r2SCAN+rVV10 run on R-3c Al2O3(0001) on P-3m1 CaMg2N2(0001) finished: interfacial work of separation = 2.19 J/m2, d_min (film–substrate) = 1.84 angstrom, interface dipole Δ = -1.29 eV
r2SCAN+rVV10 run on Im-3m Ta(100) on I-42d AgGaS2(110) (remark: this method failed a lab check: work of separation) finished: interfacial work of separation = 3.24 J/m2
r2SCAN+rVV10 run on film of cubic MnS (100) on hexagonal YCuO2 (10-10) finished: interfacial work of separation = 1.34 J/m2, d_min (film–substrate) = 2.07 angstrom, interface dipole Δ = 0.49 eV
r2SCAN+rVV10 run on film of fcc Ni (110) on rhombohedral GaF3 (10-14) (remark: this method failed a lab check: work of separation) finished: interfacial work of separation = 1.03 J/m2